Calculated properties

BaIr$_2$B$_2$ (I4/mmm), valence-band holes by HSE06 + SOC → Seebeck coefficient α for a doping density of 1e+18/cm³ at 900 K 8 μV/K, Seebeck coefficient α for a doping density of 1e+19/cm³ at 900 K 8 μV/K, Seebeck coefficient α for a doping density of 1e+20/cm³ at 900 K 8 μV/K, Seebeck coefficient α for a doping density of 1e+21/cm³ at 900 K 8 μV/K
LiB$_3$O$_5$(100) (Pna2$_1$) deposited on InP(110) (F$\bar{4}$3m) by r²SCAN+rVV10 → separation work 0.500 J/m², shortest interatomic distance across the interface 2.15 Å, interface dipole potential -2.26 eV
BaCo(PO$_4$)F (P2$_1$2$_1$2$_1$) by r²SCAN+U → rigidity modulus 35.9 GPa, Young's modulus 93.1 GPa, transverse contraction ratio 0.30, ρ$_{calc}$ 4.87 g/cc, modulus of hydrostatic compression 76.1 GPa, A^U 0.30
Zn$_4$Sn$_3$SiP$_8$ (C2), biaxially strained by -1.2% in the (001) plane by HSE → mean atomic volume 21.4 Å³ per atom
Cd$_3$Sn (Pm$\bar{3}$m) by r²SCAN → theoretical E$_{gap}$ 0.00 eV
NpCoCaO₆ (P-31c) by r²SCAN+U → 2p orbital population per O atom (occupied states) 4.7, DOS-weighted average of E − E$_{VBM}$ over occupied O 2p states -2.82 eV
LaHfNbO$_6$ (P$\bar{3}$1c), ε$_{biax}$ = +1% in the (0001) plane, all other strains zero by GGA-PBEsol (remark: without LO-TO splitting) → highest Γ-point phonon frequency 694 cm^-1
Ba$_3$SrNb$_2$O$_9$ (P$\bar{3}$m1) by r²SCAN → unit cell dimension a 5.958 Å, cell parameter along the c axis 7.646 Å
hexagonal Y2O2S (P-3m1) by MACE-MPA-0 (machine-learned potential) → mean atomic volume 16.7 Å³ per atom
Ho$_3$GaO$_6$ (110) (Cmc2$_1$), terminated by O over Ho by r²SCAN → outward relaxation of surface O atoms relative to the slab center -0.20 Å
Ag(111) (Fm$\bar{3}$m)/P(010) (Cmce) contact by r²SCAN+rVV10 with HSE06 band edges (remark: this method failed a lab check: a barrier's change between two metals on one substrate) → electron Schottky barrier 0.246 eV, hole Schottky barrier 0.147 eV
LaSiBi (Cmcm) by r²SCAN+rVV10 → plasma frequency 3.33 eV, Fermi velocity v$_F$ (rms) 5.69 ×10⁵ m/s, ρ$_0$ × λ 27.3 ×10⁻¹⁶ Ω m², lowest free-carrier plasma energy 2.76 eV, largest principal plasma frequency 3.96 eV, ρλ product along the best axis 20.0 ×10⁻¹⁶ Ω m²
CoPt2 (I4/mmm), (110) surface, 7.6 Å film by r²SCAN → average nearest-neighbor distance 2.591 Å, film thickness t from the outermost nuclear positions 5.698 Å, minimum distance between any two atoms 2.572 Å
Rb$_6$SeI$_2$Br$_2$ (C2/m) by r²SCAN+rVV10 → formation enthalpy -1.63 eV atom⁻¹
LaScZn2Ga2 (P-3m1) by r²SCAN → minimum zinc–gallium bond distance d$_{min}$ 2.52 Å, minimum scandium–zinc bond distance d$_{min}$ 2.88 Å, minimum lanthanum–gallium bond distance d$_{min}$ 3.28 Å
Ca$_3$Pd$_3$Al$_8$ (C2/m) by r²SCAN → bulk resistivity times mean free path along the axis where the product is largest 57.0 ×10⁻¹⁶ Ω m²